Calculated properties

HSE06 run on orthorhombic GaInN2 in Cmmm (remark: doubtful: it includes the strain energy of another functional's geometry) finished: formation enthalpy = 1.32 eV atom⁻¹
r2SCAN run on rhombohedral V3GaNiSe8(10-11) in R3m, terminated by V over 3 Se finished: workfunction = 4.51 eV
r2SCAN run on ZrFeRhSi2 in I-4m2 finished: occupation n_4d per Zr atom = 3.0, E_F-referenced center of mass of the occupied Zr 4d partial DOS = -2.54 eV, occupation n_3d per Fe atom = 6.9, E_F-referenced center of mass of the occupied Fe 3d partial DOS = -2.21 eV, occupation n_4d per Rh atom = 8.4, E_F-referenced center of mass of the occupied Rh 4d partial DOS = -3.59 eV
r²SCAN+rVV10 run on triclinic C20H20Cl2CoN4O10 in P-1 finished: bulk modulus = 20 GPa
PBEsol run on HoOF in R-3m, (0001) surface, 6.3 Å film finished: conduction band minimum below the vacuum level = 4.80 eV
r2SCAN run on monoclinic TaMg2N3 in C2/m finished: ρ = 7.232 g/cc, mean NN distance = 2.127 angstrom, unit cell dimension a = 5.350 angstrom, unit-cell edge length b = 9.251 angstrom, lattice parameter c = 5.351 angstrom, β (conventional cell) = 109.6 °
r2SCAN run on tetragonal Sn2GaMg9 in P4/mmm finished: imaginary part of the interband dielectric function at 0.5 eV = 41, imaginary part of the interband dielectric function at 0.75 eV = 16, imaginary part of the interband dielectric function at 1 eV = 20, imaginary part of the interband dielectric function at 1.25 eV = 48, imaginary part of the interband dielectric function at 1.5 eV = 31, imaginary part of the interband dielectric function at 2 eV = 38
PBEsol run on trigonal Zn4HgMg3S8 in P3m1 finished: elastic constant C13 = 45.21 GPa, elastic constant C33 = 117.7 GPa, elastic constant C44 = 18.50 GPa, Poisson's ratio (Voigt–Reuss–Hill average) = 0.346, aggregate compressional wave velocity V_P = 4.992 km/s, shear sound speed (polycrystalline) = 2.423 km/s
r2SCAN run on monoclinic Au4Cu2Sr3 in C2/m finished: copper electric field gradient (V_zz) = 5.35 ×10²¹ V/m², asymmetry parameter of the electric field gradient at Cu = 0.02, size of the Cu NMR quadrupolar coupling C_Q = 28.5 MHz, frequency of the uppermost Cu NQR line = 14.2 MHz
r2SCAN run on orthorhombic Ga2LaCa3 in Pmc2_1 finished: occupation n_5d per La atom = 2.2, E_F-referenced center of mass of the occupied La 5d partial DOS = -1.21 eV, occupation n_4f per La atom = 0.1, E_F-referenced center of mass of the occupied La 4f partial DOS = -0.64 eV, occupation n_4s per Ga atom = 1.5, E_F-referenced center of mass of the occupied Ga 4s partial DOS = -5.66 eV
r²SCAN+rVV10 run on Sr(111)–YB-terminated aluminium diboride-type YB2(11−21) interface finished: ideal work of separation = 1.82 J/m2, adhesion work (no more than twice the surface energy of the metal) = 0.86 J/m2, contact angle (CA) = 0 °, film–substrate separation = 1.98 angstrom
r2SCAN run on orthorhombic Al2Ga3Sr3 in Cmcm finished: mean net atomic charge of Sr from Bader analysis = 1.28 e, mean net atomic charge of Ga from Bader analysis = -1.40 e, mean net atomic charge of Al from Bader analysis = 0.17 e
r²SCAN+U run on rhombohedral Co2MgF6 in R3 finished: elastic tensor component C11 = 117 GPa, elastic tensor component C12 = 52.8 GPa, elastic tensor component C13 = 48.5 GPa, elastic tensor component C33 = 99.5 GPa, elastic tensor component C44 = 34.5 GPa, elastic tensor component C14 = -4.7 GPa
r2SCAN run on monoclinic Rh2Nb4Ta5 in C2/m finished: CIE 1976 lightness = 84, CIE a* = 0.00, yellowness (b*) = 6, chroma (C*_ab) = 6
r²SCAN with HSE06 band edges run on monoclinic Mg6Se5S in C2/m, interstitial magnesium, in the growth that favours it most (remark: further charges may be stable) finished: formation energy for E_F in the middle of the band gap = 1.21 eV
r2SCAN run on MgAg2ZnAl in P3m1 finished: partial DOS of Ag 4d states at E_F per eV and Ag atom = 0.036, partial DOS of Zn 3d states at E_F per eV and Zn atom = 0.006, partial DOS of Al 3p states at E_F per eV and Al atom = 0.53
HSE06 run on tetragonal Ag2EuSrTe2F2 in P4mm finished: calculated minimum direct band gap = 2.07 eV
HISS run on rhombohedral ZrTi2CrN4(11-20) in R3m, 6.1 Å film finished: calculated band-gap energy = 0.00 eV
r²SCAN+rVV10 run on Tl3MgCl5 in I4/mcm finished: ΔE_hull = 32 meV/atom, crystal binding energy relative to isolated atoms = 3.25 eV atom⁻¹, ρ = 5.42 g/cc, formation energy with SOC = -1.474 eV atom⁻¹
r2SCAN run on Sc8Fe2Au in C2/m (remark: elastically unstable) finished: elastic tensor component C44 = 19.5 GPa, elastic tensor component C55 = 32.8 GPa, elastic tensor component C66 = -33.0 GPa, elastic tensor component C15 = -7.0 GPa, elastic tensor component C25 = 13.0 GPa, elastic tensor component C35 = 3.7 GPa
r²SCAN with HSE06 band edges run on orthorhombic HfInCuS4 in Imma, sulfur vacancy, site 8i at 0.25 0.25 0.01, in the growth that favours it most (remark: further charges may be stable) finished: formation energy for E_F in the middle of the band gap = 0.80 eV
r2SCAN run on hexagonal In3Pd2RhY3 in P-62m finished: formation enthalpy = -0.87 eV atom⁻¹
r²SCAN+rVV10 run on amorphous silicon lanthanum oxynitride (Si0.67La0.33O0.937N0.599) (remark: a learned potential made the glass) finished: high-frequency relative permittivity (ε_∞) = 3.68, static dielectric constant κ = 13.4
r²SCAN+rVV10 run on trigonal Cu2Se3 in P-3m1, no spin finished: cell volume per atom = 20.0 Å³ per atom
r2SCAN run on trigonal Y2CaSe3 in P-3m1 finished: imaginary part of the interband dielectric function at 0.5 eV = 17, imaginary part of the interband dielectric function at 0.75 eV = 4.1, imaginary part of the interband dielectric function at 1 eV = 5.9, imaginary part of the interband dielectric function at 1.25 eV = 31, imaginary part of the interband dielectric function at 1.5 eV = 11, imaginary part of the interband dielectric function at 2 eV = 3.1
HSE06+BSE run on zircon-type ZrSiO4 finished: electron–hole binding energy of the lowest direct excitonic state = 0.903 eV, energy of the first bright exciton = 5.810 eV, refractive index at λ = 589 nm from the Bethe–Salpeter equation = 2.039; vs experiment: refractive index = 1.95 (zircon, average)
r²SCAN+rVV10 run on orthorhombic SiSe in Cmc2_1, at 600 K finished: a-axis lattice thermal conductivity of a single 100 nm grain = 5.4 W/mK, κ_L along b in a single 100 nm grain = 0.39 W/mK, κ_L ∥ c (within one 100 nm grain) = 5.3 W/mK
r2SCAN run on fergusonite NbLuO4, substitutional ruthenium impurity at the niobium site, 12.5% Ru finished: total spin moment per cell = 1 Bohr magnetons, largest atomic spin magnetic moment = 0.542 Bohr magnetons
PET-MAD-S 1.6+D3(BJ) (machine-learned potential) run on trigonal Ga7InSe5S3 in P3m1 finished: cell volume per atom = 23.8 Å³ per atom
r2SCAN run on tetragonal GaAu2SrGe in P4/nmm finished: size of the Ga NMR quadrupolar coupling C_Q = 8.73 MHz, frequency of the uppermost Ga NQR line = 4.36 MHz, germanium electric field gradient (V_zz) = 2.37 ×10²¹ V/m², asymmetry parameter of the electric field gradient at Ge = 0.00, size of the Ge NMR quadrupolar coupling C_Q = 11.2 MHz, frequency of the uppermost Ge NQR line = 1.87 MHz
r2SCAN run on monoclinic Ca3SiO4Cl2 in P2_1/c finished: mean net atomic charge of Ca from Bader analysis = 1.63 e, mean net atomic charge of Si from Bader analysis = 3.30 e, mean net atomic charge of O from Bader analysis = -1.63 e, mean net atomic charge of Cl from Bader analysis = -0.83 e
r²SCAN+rVV10 run on orthorhombic In5As3S3 in Pmm2 finished: cell volume per atom = 28.0 Å³ per atom